SrMg2As2 (space group #164) by r2SCAN+rVV10 with HSE06 band edges => p-type Fermi-level pinning energy relative to the valence band maximum -0.24 eV, EC − EF at the n-type dopability limit -0.40 eV
In2GeS4 (space group Pnma) by r2SCAN with HSE06 band edges => p-type Fermi-level pinning energy relative to the valence band maximum 0.12 eV, EC − EF at the n-type dopability limit 0.18 eV
CdZn2S3 (space group #9) by r2SCAN with HSE06 band edges => p-type Fermi-level pinning energy relative to the valence band maximum -0.18 eV, EC − EF at the n-type dopability limit -0.22 eV
Cd2ZnTe3 (space group #9) by r2SCAN+rVV10 with HSE06 band edges => p-type Fermi-level pinning energy relative to the valence band maximum -0.36 eV, EC − EF at the n-type dopability limit -0.04 eV
C8H20Cl4N2Pb (space group P21/c) by r2SCAN+rVV10 with HSE06 band edges (remark: By its imaginary polar vibration the perfect crystal would distort at 0 K, and these numbers are for the undistorted form) => p-type Fermi-level pinning energy relative to the valence band maximum 1.11 eV
ZnInPS (space group #160) by r2SCAN with HSE06 band edges => p-type Fermi-level pinning energy relative to the valence band maximum 0.26 eV, EC − EF at the n-type dopability limit 0.21 eV
γ-B by r2SCAN with HSE06 band edges => p-type Fermi-level pinning energy relative to the valence band maximum -0.32 eV
Zn3Te2Se (space group #9) by r2SCAN+rVV10 with HSE06 band edges => p-type Fermi-level pinning energy relative to the valence band maximum -0.51 eV, EC − EF at the n-type dopability limit 0.29 eV